DFT results

Crystal, Case, Functional, Remark, Result
amorphous Ga2O3, "B on Ga's site, mean over sites", HSE06, this method missed its lab check; a learned potential made the glass; only 3 of 6 sites gave a value, vertical level above valence band (charge +1 to 0) 2.80 eV; vertical level below conduction band (charge +1 to 0) 1.01 eV
amorphous Si2N2O, "In on Si's site, mean over sites", HSE06, this method missed its lab check in oxides; a learned potential made the glass; only 3 of 6 sites gave a value, vertical level above valence band (charge -2 to -1) 2.31 eV; vertical level below conduction band (charge -2 to -1) 2.27 eV
a-InGaZnO₄, "substitutional platinum impurity at the indium site, arithmetic mean over sites", HSE06, this method missed its lab check; a learned potential made the glass; only 2 of 6 sites gave a value, vertical level above valence band (charge -2 to -3) 3.80 eV; vertical level below conduction band (charge -2 to -3) -1.03 eV
a-Zr₂Al₂O₇, "substitutional tantalum impurity at the zirconium site, arithmetic mean over sites", HSE06, this method missed its lab check; a learned potential made the glass; only 3 of 6 sites gave a value, vertical level above valence band (charge +1 to 0) 5.11 eV; vertical level below conduction band (charge +1 to 0) 0.20 eV
amorphous HfSiO4, "P on Hf's site, mean over sites", HSE06, this method missed its lab check; a learned potential made the glass; often inside a band, vertical level above valence band (charge 0 to +1) 0.18 eV; vertical level below conduction band (charge 0 to +1) 5.76 eV
a-Al₂HfO₅, "substitutional hydrogen impurity at the oxygen site, arithmetic mean over sites", HSE06, this method missed its lab check; a learned potential made the glass; only 1 of 6 sites gave a value, vertical level above valence band (charge +1 to 0) 5.94 eV; vertical level below conduction band (charge +1 to 0) 0.04 eV; vertical level above valence band (charge 0 to -1) 5.84 eV; vertical level below conduction band (charge 0 to -1) -0.33 eV
a-ZrSiO₄, "boron at an interstitial site, arithmetic mean over sites", HSE06, this method missed its lab check; a learned potential made the glass, vertical level above valence band (charge +2 to +3) 1.97 eV; vertical level below conduction band (charge +2 to +3) 3.64 eV; vertical level above valence band (charge +1 to +2) 0.12 eV; vertical level below conduction band (charge +1 to +2) 5.46 eV
a-Al₂O₃, "substitutional sodium impurity at the aluminum site, arithmetic mean over sites", HSE06, this method missed its lab check; a learned potential made the glass; only 1 of 6 sites gave a value, vertical level above valence band (charge -2 to -1) 0.52 eV; vertical level below conduction band (charge -2 to -1) 5.04 eV
a-Y₂O₃, "carbon at an interstitial site, arithmetic mean over sites", HSE06, this method missed its lab check; a learned potential made the glass; only 1 of 5 sites gave a value, vertical level above valence band (charge +4 to +3) 4.48 eV; vertical level below conduction band (charge +4 to +3) 0.62 eV
a-Al₂SiO₅, "oxygen self-interstitial, arithmetic mean over sites", HSE06, this method missed its lab check; a learned potential made the glass; HSE06 spreads holes too much in silica; only 1 of 6 sites gave a value, vertical level above valence band (charge 0 to -1) 6.22 eV; vertical level below conduction band (charge 0 to -1) -0.65 eV
a-La₂Si₂O₇, "oxygen vacancy defect, arithmetic mean over sites", HSE06, this method missed its lab check; a learned potential made the glass, vertical level above valence band (charge -1 to 0) 3.78 eV; vertical level below conduction band (charge -1 to 0) 2.06 eV; vertical level above valence band (charge -2 to -1) 3.40 eV; vertical level below conduction band (charge -2 to -1) 2.44 eV
a-Ta₂O₅, "zinc at an interstitial site, arithmetic mean over sites", HSE06, this method missed its lab check; a learned potential made the glass, vertical level above valence band (charge 0 to +1) 2.03 eV; vertical level below conduction band (charge 0 to +1) 2.85 eV